Simulation summary

revPBE predicts that cubic calcium stannate has a volume of the unit cell of 68.10 Å³ and a number of formula units Z of 1. r2SCAN+D3(BJ) predicts that W3MoSe2Te6 (Pm) has a conventional cell volume of 300.8 Å³, a number of atoms in the cell of 12 and a volume per atom of 25.07 Å³. rev-vdW-DF2 gives Cs2TiS3 (Cmcm) a conventional cell volume of 733.4 Å³ and a number of atoms in the cell of 24. RPBE+D3 gives zinc-blende aluminum phosphide (No. 216) a unit cell volume (Z = 4) of 164.4 Å³ and a volume per atom of 20.56 Å³. r2SCAN predicts that LuN2 (No. 225) has a volume of the conventional unit cell (Z = 4) of 153.3 Å³. optB88-vdW gives ordered Si0.5Ge0.5 (No. 8) a unit cell volume (16 atoms) of 369.3 Å³. r2SCAN+rVV10 gives Sb2OF8 (C2/c) a unit cell volume (Z = 4) of 569.4 Å³. r2SCAN+D4 predicts that CdSb2O4 (No. 12) has a conventional cell volume (28 atoms) of 450.2 Å³ and a volume per atom of 16.08 Å³. SevenNet-l3i5 (machine-learned potential) predicts that Fe3Co (No. 65) has a unit cell volume of 89.39 Å³ and a number of atoms in the cell of 8. r2SCAN+rVV10 gives bismuth telluride (No. 164) a unit cell volume (5 atoms) of 178.3 Å³. r2SCAN gives MgRhAu2 (No. 139) a unit-cell volume (Z = 2) of 130.3 Å³. PET-OMAD-S (machine-learned potential) predicts that magnesium germanium nitride (No. 166) has a unit-cell volume (hexagonal axes, Z = 3) of 113.5 Å³. r2SCAN+rVV10 predicts that HgGa4As4Se (No. 160) has a unit cell volume (hexagonal axes) of 707.1 Å³ and a number of formula units Z of 3. r2SCAN predicts that hafnium nitride (No. 194) has a unit cell volume (Z = 4) of 93.02 Å³ and a volume per atom of 11.63 Å³. PBEsol gives GaAl2P2Sb (No. 156) a unit cell volume of 137.8 Å³ and a number of formula units Z of 1. MACE-MPA-0+D3(BJ) (machine-learned potential) predicts that In4AlSb5 (No. 8) has a unit-cell volume of 668.5 Å³ and a number of formula units Z of 2.